DFT results

According to HSE, rhombohedral BiBa$_{4}$O$_{6}$ in R$\bar{3}$c has a bulk modulus of 76 GPa.
According to MACE-MPA-0 (machine-learned potential), orthorhombic ordered SrNiSi$_{0.5}$Ge$_{2.5}$ in Amm2 has a bulk modulus of 75 GPa.
At the r²SCAN level, hexagonal Al$_{5}$Y in P6$_{3}$22 shows a bulk modulus of 84 GPa.
At the r²SCAN level, Fe3B2 in P4/mbm shows a bulk modulus of 233 GPa.
According to r²SCAN+rVV10, orthorhombic SnSr$_{2}$BaS$_{4}$ in Imma has a bulk modulus of 54 GPa.
At the r²SCAN level, Zr4Os2C in Fd-3m shows a bulk modulus of 194 GPa.
At the r²SCAN+rVV10 level, tetragonal ordered CuGa$_{0.5}$Al$_{0.5}$Te$_{2}$ in I$\bar{4}$ shows a bulk modulus of 58 GPa.
At the PET-OMat-S (machine-learned potential) level, cubic AlNiRuTi in F$\bar{4}$3m shows a bulk modulus of 185 GPa.
According to r²SCAN, triclinic Al$_{11}$Cr$_{4}$ in P$\bar{1}$ has a bulk modulus of 99 GPa.
Experiment gives Ti2O3 (R-3c) a bulk modulus of 206.44 GPa (α-Al2O3 type, 296 K, isothermal, Hill average of single-crystal constants, ultrasonic pulse). According to PBE0, corundum-type titanium sesquioxide has a bulk modulus of 204 GPa.
At the GGA-PBEsol level, monoclinic Hg$_{2}$ZnAgMg$_{2}$ in C2/m shows a bulk modulus of 70 GPa.
According to r²SCAN, tetragonal Ti$_{5}$Te$_{4}$ in I4/m has a bulk modulus of 40 GPa.
According to r²SCAN, monoclinic CuLiO$_{2}$ in C2/m has a bulk modulus of 92 GPa.
According to r²SCAN, tetragonal AuNi$_{6}$Cr in P4/mmm has a bulk modulus of 190 GPa.
According to GGA-PBEsol, Na6OTe2 in Fm-3m has a bulk modulus of 20 GPa.
At the GGA-PBEsol level, trigonal SnGe$_{4}$C in P3m1 shows a bulk modulus of 69 GPa.